DFT results

formula, symmetry, case, method, result
BaCaSn, Pnma, electrons, HSE06 + SOC, maximum PF/τ at 600 K 15 ×10¹⁰ W/(m K² s); maximum PF/τ at 900 K 22 ×10¹⁰ W/(m K² s)
MgAl2TeS6, C2/c, for T = 600 K, DFT-r2SCAN, cubic anharmonicity of the forces at classical thermal amplitudes as a percentage of the harmonic term 25; % of heat-carrying phonon scattering from 4ph processes 17; off-diagonal contribution to lattice thermal conductivity in percent 22
HfV2F8, C2/m, -, DFT-HSE06, maximum absolute local magnetic moment on V (atomic-sphere integration) 2.27 μB
BaRh2F12, P-1, "two-dimensional (2D) nanosheet, 2 monolayers", HSE06+D3(BJ), surface electron affinity (EA) 8.4 eV
K4CdV5O15Cl, P4, -, DFT-r2SCAN, mean Bader effective charge QB of K 0.89 e; mean Bader effective charge QB of Cd 1.39 e; mean Bader effective charge QB of V 2.26 e; mean Bader effective charge QB of O -1.04 e; mean Bader effective charge QB of Cl -0.72 e
YRu2NiGa4, R-3m, -, DFT-PBEsol, elastic stiffness coefficient c33 155.5 GPa; elastic stiffness coefficient c44 62.05 GPa; ν_VRH 0.314; polycrystalline P-wave velocity 4.951 km/s; polycrystalline transverse sound velocity 2.578 km/s; Debye temperature from elastic constants 344.1 K
MnFeSbO6, P4_2nm, -, r2SCAN+U shifted to the HSE06 gap, photon energy at which the direct absorption coefficient reaches 1 μm⁻¹ 3.27 eV; calculated onset energy in excess of the band gap Eg 0.30 eV; photon energy at which the direct absorption coefficient reaches 10 μm⁻¹ 3.34 eV; direct absorption coefficient at 589 nm 0.00 per μm; theoretical maximum power conversion efficiency of a 0.5 μm thick solar cell from direct absorption 2.3 %
CaLaPd8B2, P6/mmm, -, DFT-r2SCAN, principal EFG component Vzz at the Ca site 3.20 ×10²¹ V/m²; Ca quadrupolar asymmetry parameter ηQ 0.00; magnitude of the Ca quadrupole coupling constant 3.16 MHz; position of the highest-frequency peak in the calcium NQR spectrum 0.676 MHz; principal EFG component Vzz at the La site 16.6 ×10²¹ V/m²; La quadrupolar asymmetry parameter ηQ 0.00
K4Hf5O12, P-3m1, -, DFT-HSE06, calculated bandgap energy 4.7 eV
Ti2Ni2InBi, I-42d, -, DFT-r2SCAN, ε_inf 23.9; phonon contribution to the static permittivity 7.44; refractive index n 4.89; birefringence Δn 0.010; sub-gap reflectivity R 0.436; optical polarizability 22.5 Å³ per formula unit
ZrP2Se, Pm, -, r2SCAN+rVV10, ratio of absorption cross-section to particle volume for a small sphere suspended in water at wavelengths of 400 to 700 nm 8.7 μm²/μm³; ratio of absorption cross-section to particle volume for a small sphere suspended in water at wavelengths of 700 to 1350 nm 2.2 μm²/μm³
ordered CsW1.5Mo1.5Se3, P-6, temperature: 300, Boltzmann equation in r2SCAN+rVV10, mean phonon thermal conductivity κph at room temperature calculated using r2SCAN with van der Waals corrections 3.11 W/(m K); smallest principal value of the lattice thermal conductivity tensor at room temperature from the Boltzmann transport equation with r²SCAN 0.77 W/(m K); highest-to-lowest directional ratio of lattice thermal conductivity κl at room temperature obtained by solving the BTE with r2SCAN force constants 10.03; average phonon linewidth-to-frequency ratio at room temperature from the Boltzmann transport equation with r2SCAN 1.15 %; off-diagonal share of the lattice thermal conductivity at room temperature from r2SCAN Boltzmann transport 2.65 %